{"formula": "SrPtSbO6", "sg": "No. 149", "xc": "r2SCAN", "density [g/cm³]": 6.42}
{"formula": "amorphous Sb-Te-Ge-Se (23 at.% Te, 20 at.% Ge and 19 at.% Se, balance Sb)", "xc": "r2SCAN+rVV10", "remark": "a learned potential made the glass", "density [g/cm³]": 5.608, "Young's modulus [GPa]": 27.450, "mean coordination": 2.897, "mean bond length [Å]": 2.733, "formation energy [eV/atom]": 0.000}
{"formula": "Pt3CTe", "sg": "P-3", "xc": "r2SCAN+rVV10", "density [g/cm³]": 12.69, "energy above competing phases [meV/atom]": 167, "cohesive energy [eV/atom]": 5.70, "states at Fermi level [per eV per atom]": 0.63}
{"formula": "RhIr2Sn3", "sg": "No. 62", "xc": "r2SCAN", "density [g/cm³]": 12.16, "energy above competing phases [meV/atom]": 3, "cohesive energy [eV/atom]": 5.24, "states at Fermi level [per eV per atom]": 0.37}
{"formula": "ordered RhHg0.5Zn0.5In2", "sg": "No. 84", "xc": "HSE06", "density [g/cm³]": 9.01, "energy above competing phases [meV/atom]": -8}
{"formula": "amorphous Se-Te-Sb-Ge (27 at.% Te, 22 at.% Sb and 20 at.% Ge, balance Se)", "xc": "r2SCAN+rVV10", "remark": "a learned potential made the glass", "density [g/cm³]": 5.300, "Young's modulus [GPa]": 22.203, "mean coordination": 2.710, "mean bond length [Å]": 2.663, "formation energy [eV/atom]": -0.081}
{"formula": "La4O5", "sg": "No. 87", "xc": "r2SCAN", "density [g/cm³]": 6.37, "energy above competing phases [meV/atom]": 210, "cohesive energy [eV/atom]": 6.53, "states at Fermi level [per eV per atom]": 0.38}
{"formula": "Nb2Mn3Al", "sg": "No. 194", "case": "spin-restricted", "xc": "r2SCAN", "density [g/cm³]": 7.72, "cohesive energy [eV/atom]": 4.37, "states at Fermi level [per eV per atom]": 1.218}
{"formula": "amorphous Te-Ge-Sb-S (26 at.% Ge, 13 at.% Sb and 6 at.% S, balance Te)", "xc": "r2SCAN+rVV10", "remark": "a learned potential made the glass", "density [g/cm³]": 5.442, "Young's modulus [GPa]": 22.659, "mean coordination": 2.737, "mean bond length [Å]": 2.729, "formation energy [eV/atom]": 0.015}
{"formula": "La2TbAu2As4", "sg": "C2/m", "xc": "LDA", "density [g/cm³]": 8.89, "energy above competing phases [meV/atom]": 51, "states at Fermi level [per eV per atom]": 0.31}
{"formula": "ordered Ge0.9Si0.1", "sg": "No. 63", "xc": "r2SCAN", "density [g/cm³]": 4.93, "energy above competing phases [meV/atom]": 36, "cohesive energy [eV/atom]": 3.92}
{"formula": "Pr2SiO4Te", "sg": "P21/c", "xc": "r2SCAN", "density [g/cm³]": 5.86, "energy above competing phases [meV/atom]": 5, "experimental value": "Pr2SiO4Te (α, orthorhombic): density 6.449 g/cm³ (single crystal, calculated from X-ray cell)"}
{"formula": "KSnO2", "sg": "No. 14", "xc": "r2SCAN+rVV10", "density [g/cm³]": 4.52, "energy above competing phases [meV/atom]": 80, "cohesive energy [eV/atom]": 4.24}
{"formula": "TiV2C", "sg": "No. 65", "xc": "r2SCAN", "density [g/cm³]": 5.44, "energy above competing phases [meV/atom]": 90, "cohesive energy [eV/atom]": 5.84, "states at Fermi level [per eV per atom]": 0.66}
{"formula": "SrLa2Rh9", "sg": "No. 166", "xc": "r2SCAN", "density [g/cm³]": 9.87}
{"formula": "CdScTe", "sg": "No. 129", "xc": "r2SCAN+rVV10", "density [g/cm³]": 6.50, "energy above competing phases [meV/atom]": 171, "cohesive energy [eV/atom]": 3.45, "states at Fermi level [per eV per atom]": 0.66}